DFT results

According to r²SCAN+rVV10, a Be(0001) coating on B-terminated HfB2(0001) has an ideal work of separation (W_sep) of 3.74 J m⁻², a metal–substrate work of adhesion W_a (not exceeding 2σ_metal) of 3.74 J m⁻², an equilibrium wetting angle θ_eq of 29 deg and an equilibrium interfacial distance d_0 of 1.69 Å.

According to r²SCAN+rVV10, HgCdO2(11-1) on CuGaSe2(110) has a separation work of 0.714 J m⁻², a d_min (film–substrate) of 1.91 Å and an interface dipole of -0.500 eV.

According to r²SCAN+rVV10, P63/mcm Ti5Si3(10-10) on P21212 Pd7Se4(010) has a separation work of 4.28 J m⁻², a d_min (film–substrate) of 2.29 Å and a work function of Ti5Si3 minus that of Pd7Se4 of -1.45 eV.

At the r²SCAN+rVV10 level, VH2(111) on PoO2(111) (remark: this method failed a lab check: work of separation) shows a separation work of 0.99 J m⁻².

According to r²SCAN+rVV10, TaNi2(112) on Ta2Ni(211) has a separation work of 5.25 J m⁻², a d_min (film–substrate) of 2.32 Å and a work function of TaNi2 minus that of Ta2Ni of -0.00484 eV.

At the r²SCAN+rVV10 level, Cu2ZnSnS4(100) on CaMoO4(001) shows a separation work of 0.42 J m⁻², a d_min (film–substrate) of 2.86 Å and an interface dipole of -0.01 eV.

At the r²SCAN+rVV10 level, Zr2Si(001) on Pd3B(110) shows a separation work of 4.24 J m⁻², a d_min (film–substrate) of 2.45 Å and a work function of Zr2Si minus that of Pd3B of -0.94 eV.

At the r²SCAN+rVV10 level, a Fe(110) coating on Ta-terminated tungsten carbide-type TaN(10−12) shows an ideal work of separation (W_sep) of 3.88 J m⁻², a metal–substrate work of adhesion W_a (not exceeding 2σ_metal) of 3.88 J m⁻², an equilibrium wetting angle θ_eq of 68.6 deg and an equilibrium interfacial distance d_0 of 1.41 Å.

According to r²SCAN+rVV10, Cu3Al(001) on MgCl2(0001) (remark: this method failed a lab check: work of separation) has a separation work of 0.276 J m⁻².

At the r²SCAN+rVV10 level, an Ag(001) coating on ScN(001) (remark: this method failed its lab check) shows an ideal work of separation (W_sep) of 1.12 J m⁻², a metal–substrate work of adhesion W_a (not exceeding 2σ_metal) of 1.12 J m⁻² and an equilibrium wetting angle θ_eq of 98 deg.

At the r²SCAN+rVV10 level, P-3m1 BaMg2P2(0001) on I41/amd GdVO4(100) shows a separation work of 0.83 J m⁻², a d_min (film–substrate) of 2.04 Å and an interface dipole of -0.79 eV.

At the r²SCAN+rVV10 level, Pmn21 Cu2MgSiS4(010) on Pmn21 Cu2HgSiS4(010) shows a separation work of 0.77 J m⁻², a d_min (film–substrate) of 2.30 Å and an interface dipole of 0.00 eV.